Computed values

With r2SCAN+rVV10, we obtain for C₃H₉AsN₆O₄ (011) (#2) (H termination above H₂O₂) a surface energy γ of 0.23 J/m^2.

With r2SCAN+U, we obtain for a (011̄2) slab of cobalt hafnium fluoride (CoHfF₆) (#166) (half a plane of F termination above CoHfF₄) a surface energy γ of 0.39 J/m^2.

With DFT-r2SCAN, we obtain for intermetallic LuNiAl (112̄1) (#189) (spin-restricted) a surface energy γ of 1.53 J/m^2.

With DFT-r2SCAN, we obtain for the (10-10) surface of HfPd3 (P63/mmc) a surface energy γ of 1.76 J/m^2.

Calculations on a (100) slab of barium gallium oxide (BaGa₂O₄) (#33) with DFT-r2SCAN (remark: perhaps lowered by a distortion) yield a surface energy γ of 1.07 J/m^2.

Calculations on a (101) slab of thallium sulfide (Tl₃S₂) (#6) with r2SCAN+rVV10 (remark: perhaps lowered by a distortion) yield a surface energy γ of 0.39 J/m^2.

Calculations on a (111) slab of lanthanum ruthenium zinc phosphide (LaRu₂ZnP) (#129) with DFT-r2SCAN yield a surface energy γ of 1.55 J/m^2.

With r2SCAN+rVV10, we obtain for a (110) slab of lead titanium oxide (PbTi₂O₆) (#12) a surface energy γ of 1.06 J/m^2.